Calculated properties

Q: What does PET-OMat-S (machine-learned potential) give for A15 Mo3Sn?
A: The cell volume (8 atoms) is 133.2 Å³.